Simulation summary

Within r2SCAN+rVV10, monoclinic Zn₂P₂S₆ (C2/m, #12) is found to have a shear modulus of 21 GPa and a Young's modulus of elasticity of 52 GPa.
Within r2SCAN with HSE06 band edges, an oxygen interstitial in moganite (SiO₂) is found to have an ε(0/+) − Ev of 1.02 eV, an Ec − ε(0/+) of 6.75 eV, an ε(−/0) − Ev of 3.80 eV, an Ec − ε(−/0) of 3.98 eV, an ε(2−/−) − Ev of 4.74 eV and an Ec − ε(2−/−) of 3.04 eV.
A-type Eu₂O₃ (P3̄m1, #164) was studied in r²SCAN, where its C11 equals 238 GPa, its C12 equals 123 GPa, its C13 equals 94.3 GPa, its C33 equals 143 GPa, its C44 equals 79.4 GPa and its C14 equals 37.2 GPa.
hexagonal Y₅Sn₃Ge (P6₃/mcm, #193) was studied in r²SCAN, where its Sn-site Vzz equals 8.47 ×10²¹ V/m², its tin electric field gradient (EFG) asymmetry parameter equals 0.43, its Ge-site Vzz equals 13.8 ×10²¹ V/m², its germanium electric field gradient (EFG) asymmetry parameter equals 0.00, its Ge quadrupolar coupling magnitude equals 65.4 MHz and its max. NQR freq. (Ge) equals 10.9 MHz.
W₃Al on top of amorphous ZrO₂ was studied in r²SCAN (remark: a learned potential made the glass), where its work function of the separated electrode equals 4.18 eV and its ideal work of separation with unrelaxed surfaces equals 2.59 J/m².
Within r2SCAN with the coupling to phonons, monoclinic Hf₃ZrN₂ (C2/m, #12) is found to have a linear specific heat coefficient at the r2SCAN level of 16.11 mJ/(mol K²).
Within HSE06, monoclinic InGaBAlAs₄ (Pm, #6) is found to have a calculated energy gap of 0.47 eV.
Within r2SCAN+rVV10, orthorhombic BaSnBi (Immm, #71) is found to have a 5p orbital population per Ba atom (occupied states) of 6.0, a DOS-weighted average of E − EF over occupied Ba 5p states of -14.28 eV, a 5s orbital population per Sn atom (occupied states) of 1.6, a DOS-weighted average of E − EF over occupied Sn 5s states of -7.01 eV, a 5p orbital population per Sn atom (occupied states) of 3.0 and a DOS-weighted average of E − EF over occupied Sn 5p states of -2.35 eV.
Within PBEsol, rhombohedral SnGe₃O₄ (R3̄m, #166) is found to have a density of 5.719 g/cm^3, an average distance from each atom to its closest neighbor of 2.131 Å, an a-axis lattice constant of 2.963 Å, a c-axis length of 45.90 Å and an average of the 6 shortest interatomic distances from the O site of 2.354 Å.
Within r2SCAN with HSE06 band edges, Li on Hf's site in RbLiHfS3 (Cmcm) (remark: further charges may be stable) is found to have an ε(3−/−) − Ev of 1.04 eV and an Ec − ε(3−/−) of 1.47 eV.
Within r2SCAN+U and HSE06, trigonal Na₂BaCoV₂O₈ (P3̄, #147) is found to have a static dielectric constant ε0 of 11.6.
Within r2SCAN+rVV10, Sr6Te3Se2S (C2/m) is found to have a calculated energy gap of 2.07 eV.
rhombohedral Li₂RhGe₂ (R3̄m, #166) was studied in r²SCAN, where its electronic density of states at the Fermi level N(EF) equals 0.25 per eV per atom.
tetragonal SrLa₅ (P4/mmm, #123) was studied in r²SCAN, where its Sr 4d contribution to N(EF) in states per eV per Sr atom equals 0.52, its La 5d contribution to N(EF) in states per eV per La atom equals 0.66 and its La 4f contribution to N(EF) in states per eV per La atom equals 0.076.
monoclinic Rb₂Hg₂UBr₆ (C2/m, #12) was studied in r2SCAN+rVV10, where its n-type DOS effective mass equals 10 m0, its conduction band effective density of states Nc at 300 K equals 7.9e+20 cm^-3, its spacing of the two lowest conduction bands in the spin channel of the CBM equals 0.03 eV, its hole DOS effective mass equals 14 m0, its effective density of states for holes at T = 300 K equals 1.3e+21 cm^-3 and its separation of the two highest valence bands in the VBM spin channel equals 0.04 eV.
Within r2SCAN+rVV10 with HSE06 band edges, N on P's site in CdSbP (C2) (in the growth that favours it most) is found to have a charge-state 0 formation energy (EF at the VB maximum) of 2.10 eV, a charge-state -1 formation energy (EF at the VB maximum) of 3.31 eV and a charge-state -2 formation energy (EF at the VB maximum) of 4.27 eV.